Computed values

With HSEsol, we obtain for Cs2SnF6 [P-3m1] a cell volume V of 170.4 Å³, a number of atoms in the cell of 9 and a volume per atom of 18.93 Å³.
Calculations on orthorhombic Cd2SnCuO4 [No. 44] with DFT-r2SCAN yield a cell volume V of 250.4 Å³ and a number of atoms in the cell of 16.
Calculations on tetragonal BiCuI4 [No. 91] with DFT-r2SCAN yield a cell volume V (24 atoms) of 926.6 Å³.
Calculations on cubic Ba2RuBO6 [No. 225] with DFT-r2SCAN (remark: not the ground state) yield a volume of the unit cell of 456.6 Å³ and a number of formula units Z of 4.
Calculations on DyZr2N3 [P-3m1] with DFT-HSE06 yield a volume of the unit cell (Z = 1) of 75.94 Å³.
With Stillinger-Weber (force field), we obtain for tetragonal Cd4ZnS5 [No. 119] a unit cell volume of 474.2 Å³ and a number of formula units Z of 2.
With r²SCAN+rVV10, we obtain for orthorhombic NbIrSe4 [No. 31] a cell volume (24 atoms) of 524.4 Å³ and a volume per atom of 21.85 Å³.
With rev-vdW-DF2, we obtain for orthorhombic GeTe [No. 72] a volume of the unit cell (16 atoms) of 572.6 Å³ and a volume per atom of 35.79 Å³.
With SevenNet-l3i5 (machine-learned potential), we obtain for m-ZrO2 a volume of the unit cell of 146.8 Å³, a number of atoms in the cell of 12 and a volume per atom of 12.24 Å³.
Calculations on orthorhombic Al5P2As3 [No. 44] with GFN1-xTB (tight binding) yield a volume of the unit cell of 429.6 Å³, a number of formula units Z of 2 and a volume per atom of 21.48 Å³.
With r²SCAN+rVV10, we obtain for SnS2 [R-3m] a volume of the unit cell (hexagonal axes) of 209.7 Å³, a number of formula units Z of 3 and a volume per atom of 23.31 Å³.
With r²SCAN+SOC, we obtain for orthorhombic HfPtAu7 [No. 44] a unit-cell volume of 313.9 Å³ and a number of formula units Z of 2.
Calculations on trigonal K3Ta2AsO9 [No. 164] with MACE-MPA-0 (machine-learned potential) yield a conventional cell volume (15 atoms) of 183.6 Å³.
Calculations on rock-salt BAs with GFN1-xTB (tight binding) yield a unit cell volume of 91.70 Å³ and a number of atoms in the cell of 8.
With r²SCANh, we obtain for SrIr2S4 [P21/m] a cell volume of 297.1 Å³ and a number of atoms in the cell of 14.
Calculations on monoclinic CH5S [No. 9] with r²SCAN+rVV10 yield a cell volume (28 atoms) of 311.6 Å³ and a volume per atom of 11.13 Å³.